Simulation summary

Li₃TbY₂S₆ in C2/m by HSE (remark: 4f levels left out) → calculated smallest direct gap 3.38 eV
LiFeAs₂O₇ in C2 by r²SCAN+U → electric field gradient (EFG) Vzz at lithium nuclei 0.191 ×10²¹ V/m², quadrupole asymmetry parameter for lithium 0.69, Li quadrupolar coupling magnitude 0.184 MHz, Li NQR frequency ν_NQR (highest line) 0.099 MHz, electric field gradient (EFG) Vzz at iron nuclei 1.81 ×10²¹ V/m², quadrupole asymmetry parameter for iron 0.36
Tl₂BiSbS₄ in Imma by r²SCAN+rVV10 → ε2^inter(3 eV) 27, ε2^inter(5 eV) 5.8
AgGaIBr₃ in P1 by r²SCAN+rVV10 → energy above the convex hull 1 meV/atom, energy of cohesion 2.71 eV atom⁻¹, density 4.57 g/cc, energy of formation including the spin-orbit interaction -0.690 eV atom⁻¹
Y₆MnSi₂S₁₄ in P3 by r²SCAN → m* of holes parallel to the (001) plane 4.9 m_0, c-axis hole effective mass 11 m_0
amorphous Hf88La12 oxide by r²SCAN+rVV10 (remark: a learned potential made the glass; this method failed its lab check; its conductivities tend to be low) → thermal conductivity (Allen-Feldman, 600 K) 0.954 W/(m K)
PdNi₃GeSi₃ in R3, uniaxial strain ε = -2% along [112̄0] by GGA-PBEsol → cell volume per atom 12.2 Å³/atom
C9H13EuN4O9 in P-1 by r²SCAN+rVV10 → magnetisation μ0M 0.22 T, spin polarization ratio at the Fermi level 64 %
melilite-type Sr₂ZnSi₂O₇, nitrogen on the oxygen site, Wyck. 2c, x/a = 0, y/b = 0.5, z/c = 0.84 by r²SCAN with HSE06 band edges (remark: further charges may be stable) → ZPL energy for electron capture by the 0 charge state 3.66 eV
rhombohedral LaWN₃ by r²SCAN → NLO coefficient d_powder 61.5 pm/V, maximum second-order NLO coefficient d for co-polarized fundamental and SH waves 79.3 pm/V, Miller's delta 0.053 pm/V
V4Al5 in I4/mmm by r²SCAN → calculated energy gap 0.00 eV
Rb₂NpSnTe₄ in P2/m by r²SCAN+rVV10 → max. atomic-sphere spin moment ms 3.38 μ_B